At the r2SCAN level, Dy<sub>2</sub>MoO<sub>8</sub>Si (space group I-4m2) (remark: 4f moments left out) shows a total magnetic moment of 0.00 μB per formula unit.
According to r2SCAN, HfRh<sub>3</sub>Zr<sub>2</sub> (space group P-3m1) has a magnetic moment per formula unit of 0.00 μB.
At the PBE+U level, Ca3ZnMnO6 (space group R-3c) shows a magnetic moment per formula unit of 0.00 μB.
According to r2SCAN, MnFeCo3Ni3 (space group Cccm) (remark: another spin order may be lower) has a total magnetic moment per formula unit of 13.92 μB.
According to r2SCAN, ClCr (space group I-4m2) has a total magnetic moment per formula unit of 0.00 μ_B.
At the PBEsol level, Br<sub>3</sub>Cl<sub>3</sub>Fr<sub>2</sub>Ni<sub>2</sub> (space group R-3m) (remark: another spin order may be lower) shows a total spin moment of 0.67 μB/formula unit.
At the PBEsol level, AlCo<sub>2</sub>Fe (space group Fm-3m) shows a total spin moment per formula unit of 4.94 μB.
At the r2SCAN level, Al<sub>4</sub>CePt<sub>4</sub> (space group I4/mmm) (remark: the magnetic order is undecided) shows a net magnetic moment of 1.13 μB/formula unit.
At the PBE+U level, F<sub>5</sub>FeK<sub>2</sub>Rb (space group P4/mbm) (remark: another spin order may be lower) shows a magnetic moment of 4.00 μB/formula unit.
According to r2SCAN, As<sub>4</sub>Ir<sub>3</sub>PtSr<sub>2</sub> (space group P-4m2) has a net magnetic moment of 0.00 μB/formula unit.
According to r2SCAN, CePdSn (space group Pnma) has a total magnetic moment of 0.00 μB per formula unit.
According to PBE, LiMn<sub>2</sub>NaS<sub>4</sub> (space group Pmm2) (remark: not the ground state) has a magnetic moment of 7.92 μB/formula unit.
According to r2SCAN+U, IrMnO<sub>6</sub>Ti (space group P4<sub>2</sub>nm) has a magnetic moment of 2.00 μB/formula unit.
At the r2SCAN+rVV10 level, AsInSe<sub>3</sub> (space group R3m) shows a net magnetic moment of 0.00 μB per formula unit.
At the r2SCAN+rVV10 level, Fe<sub>2</sub>Ga<sub>2</sub>Te<sub>5</sub> (space group P-4) shows a total magnetic moment of 0.00 μB per formula unit.
According to r2SCAN, Mn6Sn2CN (space group C2/m) (remark: another spin order may be lower) has a magnetic moment of 19.58 μB per formula unit.
According to r2SCAN, CrI2 (space group Cmc21) (remark: other calculations of this phase find no net moment) has a total magnetic moment per formula unit of 4.00 μ_B.
According to HSEsol, CaHg<sub>3</sub>Mg<sub>8</sub>Se<sub>12</sub> (space group P1) has a total spin moment of 0.00 μB per formula unit.
According to r2SCAN, half-Heusler MgPdSb (space group F-43m) has a total magnetic moment of 0.00 μB per formula unit.
According to rev-vdW-DF2, ClLuO (space group P4/nmm) has a magnetic moment per formula unit of 0.00 μB.
At the PBE level, B<sub>2</sub>Cr (space group P6<sub>3</sub>/mmc) shows a magnetic moment per formula unit of 0.00 μB.
At the PBE+U level, EuRb<sub>2</sub>Tl<sub>7</sub> (space group Cmcm) (remark: another spin order may be lower) shows a total spin moment of 7.13 μB per formula unit.
According to r2SCAN, CaSr<sub>3</sub> (space group I4/mmm) has a magnetic moment per formula unit of 0.73 μB.
At the PBEsol level, MnO<sub>4</sub>Rb<sub>6</sub> (space group P6<sub>3</sub>mc) (remark: not the ground state) shows a magnetic moment per formula unit of 4.95 μB.